Compound  Space group  Method  Result
Mg3ZnGa3  C2/m  r²SCAN  average QTAIM charge of Mg 1.54 e; average QTAIM charge of Zn -0.78 e; average QTAIM charge of Ga -1.28 e
Cu1 Mg2 Pd5  Pbam  r²SCAN  average QTAIM charge of Mg 1.61 e; average QTAIM charge of Pd -0.67 e; average QTAIM charge of Cu 0.12 e
Al1 Cr1 O6 W1  P-31c  r²SCAN+U  average QTAIM charge of Al 2.59 e; average QTAIM charge of Cr 1.98 e; average QTAIM charge of W 3.21 e; average QTAIM charge of O -1.30 e
Al6 Pd5 Rh1  Cmmm  r²SCAN  average QTAIM charge of Rh -2.31 e; average QTAIM charge of Pd -1.78 e; average QTAIM charge of Al 1.87 e
LiCeZrN3  P21/m  r²SCAN  average QTAIM charge of Li 0.87 e; average QTAIM charge of Ce 2.02 e; average QTAIM charge of Zr 2.28 e; average QTAIM charge of N -1.72 e
N3 Sc1 Y2  P-3m1  r²SCAN  average QTAIM charge of Y 1.95 e; average QTAIM charge of Sc 1.90 e; average QTAIM charge of N -1.94 e
Ni21Sn2P6  Fm-3m  r²SCAN  average QTAIM charge of Ni 0.06 e; average QTAIM charge of Sn 0.60 e; average QTAIM charge of P -0.40 e
Cd3 Ru1 Y10  P63/mmc  r²SCAN  average QTAIM charge of Ru -3.19 e; average QTAIM charge of Cd -1.98 e
C4H8Br4Si  P-421c  r²SCAN+rVV10  average QTAIM charge of Si 2.93 e; average QTAIM charge of C -0.76 e; average QTAIM charge of H 0.10 e; average QTAIM charge of Br -0.17 e
P2 Sr1  P21/c  r²SCAN  average QTAIM charge of Sr 1.47 e; average QTAIM charge of P -0.74 e
HfZrNi4Ga2  P-6m2  r²SCAN  average QTAIM charge of Hf 1.70 e; average QTAIM charge of Zr 1.66 e; average QTAIM charge of Ni -0.84 e; average QTAIM charge of Ga 0.00 e
La3Ir2Ge4  C2/m  r²SCAN  average QTAIM charge of La 1.59 e; average QTAIM charge of Ir -1.40 e; average QTAIM charge of Ge -0.49 e
C4 Ca2 Fe1 Mg1 O12  P-1  r²SCAN+U  average QTAIM charge of Ca 1.67 e; average QTAIM charge of Mg 1.78 e; average QTAIM charge of Fe 1.56 e; average QTAIM charge of C 2.38 e; average QTAIM charge of O -1.35 e
C2H4Ba2F2O6S2  P21/c  r²SCAN+rVV10  average QTAIM charge of Ba 1.72 e; average QTAIM charge of H 0.10 e; average QTAIM charge of C -0.15 e; average QTAIM charge of O -1.43 e; average QTAIM charge of S 3.36 e; average QTAIM charge of F -0.85 e
SrCa2  Immm  r²SCAN  average QTAIM charge of Sr 0.77 e; average QTAIM charge of Ca -0.38 e
Co1 Hf1 O8 Sr4  Cmmm  r²SCAN+U  average QTAIM charge of Sr 1.59 e; average QTAIM charge of Co 1.70 e; average QTAIM charge of Hf 2.60 e; average QTAIM charge of O -1.33 e
Ni1 Pt1 Rh1 Sn1  F-43m  r²SCAN  average QTAIM charge of Ni 0.26 e; average QTAIM charge of Rh -0.42 e; average QTAIM charge of Pt -0.83 e; average QTAIM charge of Sn 0.99 e
Al1 Ni2 Sr1  P63/mmc  r²SCAN  average QTAIM charge of Sr 1.33 e; average QTAIM charge of Ni -1.36 e; average QTAIM charge of Al 1.40 e
Ag5 La4 Pt2  P2/m  r²SCAN  average QTAIM charge of La 1.50 e; average QTAIM charge of Pt -1.40 e; average QTAIM charge of Ag -0.64 e
Li1 S5 Sr2 U1  Cmc21  r²SCAN  average QTAIM charge of Li 0.88 e; average QTAIM charge of Sr 1.55 e; average QTAIM charge of U 2.15 e; average QTAIM charge of S -1.23 e
PaCoP  P-3m1  r²SCAN  average QTAIM charge of Pa 1.68 e; average QTAIM charge of Co -0.50 e; average QTAIM charge of P -1.18 e
Au2 Ca1 Zn10  Fmmm  r²SCAN  average QTAIM charge of Ca 1.40 e; average QTAIM charge of Au -0.83 e; average QTAIM charge of Zn 0.03 e
EuAl2  Fd-3m  r²SCAN  average QTAIM charge of Eu 1.07 e; average QTAIM charge of Al -0.53 e
B2 Cr1 V1  Amm2  r²SCAN  average QTAIM charge of V 1.17 e; average QTAIM charge of Cr 0.74 e; average QTAIM charge of B -0.95 e
Hf1 La2 P4 Y1  P2/m  r²SCAN  average QTAIM charge of La 1.62 e; average QTAIM charge of Y 1.82 e; average QTAIM charge of Hf 1.93 e; average QTAIM charge of P -1.75 e
Ho1 Rb1 Te2  R-3m  r²SCAN+rVV10  average QTAIM charge of Rb 0.77 e; average QTAIM charge of Ho 1.81 e; average QTAIM charge of Te -1.29 e
Pb2 Se3 Sn1  Immm  r²SCAN+rVV10  average QTAIM charge of Pb 0.93 e; average QTAIM charge of Sn 0.94 e; average QTAIM charge of Se -0.93 e
LaCuAuSi2  I-4m2  r²SCAN  average QTAIM charge of La 1.55 e; average QTAIM charge of Cu -0.09 e; average QTAIM charge of Au -1.10 e; average QTAIM charge of Si -0.18 e
Ga1 Pt4 Sn3 Y2  P-4m2  r²SCAN  average QTAIM charge of Y 1.81 e; average QTAIM charge of Pt -1.39 e; average QTAIM charge of Ga 0.44 e; average QTAIM charge of Sn 0.50 e
Ca2IrAuN  P4/mmm  r²SCAN  average QTAIM charge of Ca 1.43 e; average QTAIM charge of Ir -0.28 e; average QTAIM charge of Au -1.19 e; average QTAIM charge of N -1.38 e
BaAgAs  I41md  r²SCAN+rVV10  average QTAIM charge of Ba 1.33 e; average QTAIM charge of Ag -0.23 e; average QTAIM charge of As -1.10 e
La1 Pd1 Ru1 Y1  F-43m  r²SCAN  average QTAIM charge of La 1.27 e; average QTAIM charge of Y 1.58 e; average QTAIM charge of Ru -1.59 e; average QTAIM charge of Pd -1.26 e